Q: What does r2SCAN give for GeSc2SeTe3 (Imm2)?
A: The unit cell volume is 391.8 Å³ and the number of formula units Z is 2.

Q: What does MACE-MPA-0 (machine-learned potential) give for strontium iron niobate (P4/mmm)?
A: The volume of the conventional unit cell (Z = 1) is 132.2 Å³.

Task: estimate the r2SCAN result for Rb3Zn2F8 (R-3m).
Answer: unit cell volume (hexagonal axes, 39 atoms) 695.0 Å³

Q: What does r²SCAN+D3(BJ)-ATM give for Lu2TeS (R3m)?
A: The unit-cell volume (hexagonal axes) is 272.5 Å³ and the number of formula units Z is 3.

Q: What does vdW-DF-cx give for Hg2Zn4S5Se (R3m)?
A: The unit cell volume (hexagonal axes, 36 atoms) is 806.7 Å³.

Q: What does HSE06+D3 give for Hg2SO3F4 (P21/c)?
A: The unit cell volume (40 atoms) is 555.6 Å³ and the volume per atom is 13.89 Å³.

Q: What does PBEsol give for La2AsBi (Imma)?
A: The cell volume (Z = 8) is 1018 Å³.

Task: estimate the r2SCAN result for spinel lithium orthomolybdate.
Answer: cell volume 592.1 Å³ and number of atoms in the cell 56

Task: estimate the r²SCAN+SOC result for ordered Ba0.5Ca0.5Si2 (I-4m2).
Answer: volume of the unit cell (12 atoms) 277.1 Å³

Q: What does PET-OMat-S (machine-learned potential) give for Pt7Ga (Fm-3m)?
A: The unit cell volume is 495.8 Å³, the number of atoms in the cell is 32 and the volume per atom is 15.49 Å³.

Task: estimate the r²SCAN+rVV10 result for TlPdPaS3 (Cmcm).
Answer: unit-cell volume (24 atoms) 553.2 Å³ and volume per atom 23.05 Å³

Task: estimate the r2SCAN result for ordered In0.75Ga0.25S (Cmcm).
Answer: unit cell volume 828.3 Å³ and number of atoms in the cell 32